DFT results

Task: estimate the r2SCAN result for PbScO2F (space group P4/mmm).
Answer: volumetric mass density 7.28 g/cm3, decomposition energy ΔEd (compound minus competing phases) 167 meV per atom and cohesive energy 5.47 eV atom⁻¹

Q: What does PBEsol give for fluorite-type platinum dialuminide?
A: The volumetric mass density is 8.069 g/cm3, the mean nearest-neighbor separation is 2.553 Å, the unit-cell edge length a is 5.896 Å and the mean bond length between the Al site and its 4 nearest neighbours is 2.553 Å.
In experiments on it, the density is 7.963 g/cm³ (X-ray) and a = 5.92 Å (cF12).

Q: What does PBEsol give for strontium metaniobate (space group C2/m)?
A: The volumetric mass density is 4.69 g/cm3.
When SrNb2O6 (P21/c) is measured, the density is 5.174 g/cm³ (from XRD lattice parameters).

Q: What does r2SCAN give for TiS (space group P-6m2)?
A: The volumetric mass density is 4.47 g/cm3, the decomposition energy ΔEd (compound minus competing phases) is -124 meV per atom, the cohesive energy is 5.47 eV atom⁻¹ and the density of states at the Fermi energy is 0.15 per eV per atom.
In experiments on TiS (P63/mmc), the density is 4.57 g/cm³ (x-ray).

Task: estimate the r2SCAN+D4 result for defect chalcopyrite CdAl2S4 (space group I-4).
Answer: volumetric mass density 3.12 g/cm3 and decomposition energy ΔEd (compound minus competing phases) -31 meV per atom
Experimentally, it has a density of 3.06 g/cm³ (thiogallate).

Task: estimate the r2SCAN+U result for Ni3Mn5O12 (space group R3).
Answer: volumetric mass density 5.50 g/cm3 and decomposition energy ΔEd (compound minus competing phases) 12 meV per atom

Task: estimate the r2SCAN+U+rVV10 result for MnSbF8 (space group Cmmm).
Answer: volumetric mass density 4.47 g/cm3 and decomposition energy ΔEd (compound minus competing phases) 22 meV per atom

Task: estimate the r2SCAN result for Ca2MgIn3 (space group P4/mmm).
Answer: volumetric mass density 4.75 g/cm3, decomposition energy ΔEd (compound minus competing phases) 67 meV per atom, cohesive energy 2.62 eV atom⁻¹ and density of states at the Fermi energy 0.43 per eV per atom

Q: What does r2SCAN give for RuC (space group F-43m)?
A: The volumetric mass density is 8.08 g/cm3, the decomposition energy ΔEd (compound minus competing phases) is 366 meV per atom and the cohesive energy is 6.58 eV atom⁻¹.

Q: What does r2SCAN+rVV10 give for MgH4TeO6 (space group P1)?
A: The volumetric mass density is 4.11 g/cm3, the decomposition energy ΔEd (compound minus competing phases) is 28 meV per atom and the cohesive energy is 3.99 eV atom⁻¹.

Task: estimate the r2SCAN+rVV10 result for NaGdBr3Cl (space group P-1).
Answer: volumetric mass density 4.53 g/cm3, decomposition energy ΔEd (compound minus competing phases) 18 meV per atom and cohesive energy 3.98 eV atom⁻¹

Task: estimate the r2SCAN+rVV10 result for NaTlO (space group Pnma).
Answer: volumetric mass density 7.02 g/cm3 and cohesive energy 3.21 eV atom⁻¹

Q: What does r2SCAN+rVV10 give for As2O3 (space group P21)?
A: The volumetric mass density is 3.73 g/cm3 and the cohesive energy is 4.19 eV atom⁻¹.
In the lab, As2O3 (cubic, Fd-3m) shows a density of 3.87 g/cm³. In the lab, As2O3 (arsenolite, Fd-3m) shows a cohesive energy of 4.1007 eV per atom (0 K).

Q: What does r2SCAN+rVV10 give for aluminium tantalate (space group P3121)?
A: The volumetric mass density is 4.53 g/cm3, the decomposition energy ΔEd (compound minus competing phases) is 207 meV per atom and the cohesive energy is 6.97 eV atom⁻¹.
Measurements on AlTaO4 (alumotantite, Pbcn) find a density of 7.47 g/cm³.

Task: estimate the r2SCAN+rVV10 result for Eu2PO3N (space group C2/m).
Answer: volumetric mass density 7.11 g/cm3, decomposition energy ΔEd (compound minus competing phases) 38 meV per atom and cohesive energy 5.71 eV atom⁻¹

Q: What does r2SCAN+rVV10 give for Bi2AlI5 (space group P21/m)?
A: The volumetric mass density is 5.38 g/cm3, the decomposition energy ΔEd (compound minus competing phases) is 37 meV per atom and the cohesive energy is 2.51 eV atom⁻¹.

Task: estimate the r2SCAN+rVV10 result for caesium thorate (space group C2/m).
Answer: volumetric mass density 6.72 g/cm3, decomposition energy ΔEd (compound minus competing phases) 23 meV per atom and cohesive energy 5.46 eV atom⁻¹
In the lab, Cs2ThO3 (cubic) shows a density of 6.349 g/cm³ (theoretical (X-ray) density).

Q: What does r2SCAN+rVV10 give for Ta3WS8 (space group R3m)?
A: The volumetric mass density is 7.12 g/cm3, the decomposition energy ΔEd (compound minus competing phases) is 11 meV per atom and the density of states at the Fermi energy is 0.55 per eV per atom.

Task: estimate the PBE result for YAuZn (space group P63/mmc).
Answer: volumetric mass density 9.28 g/cm3, decomposition energy ΔEd (compound minus competing phases) 9 meV per atom, cohesive energy 3.48 eV atom⁻¹ and density of states at the Fermi energy 0.71 per eV per atom

Q: What does r2SCAN give for KLi6AsSe2 (space group P4/nmm)?
A: The volumetric mass density is 2.83 g/cm3, the decomposition energy ΔEd (compound minus competing phases) is 26 meV per atom and the cohesive energy is 2.98 eV atom⁻¹.

Task: estimate the r2SCAN result for K2Cu3CdSe4 (space group P42/mcm).
Answer: volumetric mass density 5.02 g/cm3, decomposition energy ΔEd (compound minus competing phases) 43 meV per atom, cohesive energy 3.15 eV atom⁻¹ and density of states at the Fermi energy 0.50 per eV per atom

Task: estimate the PBE result for ErPdGe (space group P-62m).
Answer: volumetric mass density 10.02 g/cm3, decomposition energy ΔEd (compound minus competing phases) 32 meV per atom and density of states at the Fermi energy 0.54 per eV per atom

Task: estimate the r2SCAN result for B9C2N9 (space group P3m1).
Answer: volumetric mass density 3.50 g/cm3, decomposition energy ΔEd (compound minus competing phases) 112 meV per atom and cohesive energy 6.83 eV atom⁻¹

Q: What does r2SCAN give for Bi2MgO3(TeO3) (space group R3)?
A: The volumetric mass density is 6.71 g/cm3, the decomposition energy ΔEd (compound minus competing phases) is 117 meV per atom and the cohesive energy is 4.05 eV atom⁻¹.